DFT (LDA) predicts that Al<sub>2</sub>Pt<sub>2</sub>LaSc (P-3m1) has a volume of the unit cell of 115.5 Å³ and a number of atoms in the cell of 6. DFT-r2SCAN predicts that ReNa<sub>4</sub>O<sub>4</sub>N (I4) has a unit cell volume (Z = 2) of 250.6 Å³ and a volume per atom of 12.53 Å³. DFT-r2SCAN predicts that Y<sub>3</sub>Ge<sub>2</sub>Si<sub>2</sub> (P-1) has a cell volume V of 148.5 Å³, a number of atoms in the cell of 7 and a volume per atom of 21.21 Å³. DFT-r2SCAN gives Ga<sub>2</sub>STe<sub>2</sub> (Imm2) a unit cell volume of 292.5 Å³, a number of formula units Z of 2 and a volume per atom of 29.25 Å³. DFT-r2SCAN gives Nb<sub>3</sub>N<sub>5</sub> (C2/m) a unit cell volume (Z = 4) of 415.4 Å³. DFT (LDA) predicts that CuZnO2 (P4mm) has a volume of the unit cell of 43.83 Å³ and a number of formula units Z of 1. r2SCAN-L predicts that Ti<sub>2</sub>CdSrN<sub>4</sub> (P4mm) has a unit cell volume of 110.7 Å³ and a number of atoms in the cell of 8. GFN1-xTB (tight binding) gives NbTi3O8 (P2/m) a unit cell volume (12 atoms) of 113.7 Å³.